According to r²SCAN, ZrTiBCAs in P-3m1 has a total magnetic moment per formula unit of 0.00 μB. At the PBEsol+SOC level, Ir5Co in P4/mmm (remark: another spin order may be lower) shows a total magnetic moment of 1.36 μB per formula unit. At the r²SCAN level, Ba3Dy4O9 in R3 (remark: 4f moments left out) shows a M_tot of 0.00 μB per formula unit. According to r²SCAN, KMgP in No. 129 has a net magnetic moment of 0.00 μB/formula unit. At the r²SCAN level, EuMnSi in P4/nmm shows a net moment m per formula unit of 0.00 Bohr magnetons. According to PBEsol, Pb₂CuTeO₆ in No. 87 (remark: other calculations of this phase find no net moment) has a magnetic moment per formula unit of 1.0 μB. At the r²SCAN level, LiAc₂IrO₆ in No. 148 shows a net magnetic moment of 2.0 μB/formula unit. According to HSE06, GdCuO₂ in No. 166 has a total magnetic moment of 0.00 μB per formula unit. At the r2SCAN+rVV10 level, Na₂TiO₃ in No. 44 shows a total magnetic moment of 0.00 μB/formula unit. At the r2SCAN+rVV10 level, BaY₂Te₄ in No. 62 shows a magnetic moment of 0.00 μB/formula unit. At the r2SCAN+U level, Mn3MoO6 in R3 (remark: the magnetic order is undecided) shows a net moment of 5.0 μB/formula unit. At the r2SCAN+U level, Y₇Mn₈TiTe₈O₄₈ in No. 2 (remark: the magnetic order is undecided) shows a total magnetic moment of 33.00 μB per formula unit.